compound; space group; theory; result
Hf1 Mn2 Pt5; #139; r²SCAN; "nearest-neighbour Mn–Pt distance 2.69 Å; nearest-neighbour Hf–Pt distance 2.82 Å"
CaBiNiO(PO4)2; Pnma; r2SCAN+U; "nearest-neighbour P–O distance 1.52 Å; nearest-neighbour Ni–O distance 2.05 Å; nearest-neighbour Bi–O distance 2.06 Å; nearest-neighbour Ca–O distance 2.38 Å"
Eu3Mn2CmO8; #38; r2SCAN+U; "nearest-neighbour Mn–O distance 1.89 Å; nearest-neighbour distance d(Cm–O) 2.27 Å; nearest-neighbour Eu–O distance 2.31 Å"
Co4 Ir1 Ni15; #123; r²SCAN; "nearest-neighbour Co–Ni distance 2.45 Å; smallest nickel–nickel separation d_min 2.45 Å; nearest-neighbour Ni–Ir distance 2.51 Å"
Bi1 Na3 Pm2 Se6; #12; r2SCAN+rVV10; "nearest-neighbour Bi–Se distance 2.94 Å; nearest-neighbour Pm–Se distance 2.94 Å; nearest-neighbour Na–Se distance 3.00 Å"
Nb5VSb2; P-4m2; r²SCAN; "nearest-neighbour Nb–V distance 2.60 Å; smallest niobium–niobium separation d_min 2.62 Å; nearest-neighbour Nb–Sb distance 2.89 Å"
NaNpS2; I41/amd; r²SCAN; "nearest-neighbour Np–S distance 2.81 Å; nearest-neighbour Na–S distance 2.84 Å"
Ge2 H1 N3; #36; r²SCAN; "nearest-neighbour N–H distance 1.02 Å; nearest-neighbour Ge–N distance 1.83 Å"
Ag1 Hf3 Pd12; #123; r²SCAN; "nearest-neighbour Hf–Pd distance 2.73 Å; smallest palladium–palladium separation d_min 2.80 Å; nearest-neighbour Pd–Ag distance 2.81 Å"
Au2 Cu1 Hf1; #59; r²SCAN; "nearest-neighbour Hf–Au distance 2.77 Å; nearest-neighbour Cu–Au distance 2.79 Å"
Rh6 Zn1 Zr5; #71; r²SCAN; "nearest-neighbour Zr–Rh distance 2.72 Å; nearest-neighbour Rh–Zn distance 2.81 Å"
CaZrTi2O7; P-1; r²SCAN; "nearest-neighbour Ti–O distance 1.80 Å; nearest-neighbour Zr–O distance 2.02 Å; nearest-neighbour Ca–O distance 2.38 Å"
Ag1 La2 Ru1; #38; r²SCAN; "nearest-neighbour La–Ru distance 2.34 Å; nearest-neighbour Ru–Ag distance 3.11 Å"
Hf1 N8 Ta3 Ti4; #166; r²SCAN; "nearest-neighbour Ti–N distance 2.13 Å; nearest-neighbour Ta–N distance 2.19 Å; nearest-neighbour Hf–N distance 2.21 Å"
Pb2 Rb2 Se1 Te2; #12; r2SCAN+rVV10; "nearest-neighbour Pb–Se distance 2.88 Å; nearest-neighbour Pb–Te distance 3.05 Å; nearest-neighbour Rb–Se distance 3.41 Å"
Ba2 Cu1 Ga4 Zn3; #115; r²SCAN; "nearest-neighbour Cu–Ga distance 2.55 Å; nearest-neighbour Zn–Ga distance 2.55 Å; nearest-neighbour Ba–Zn distance 3.44 Å"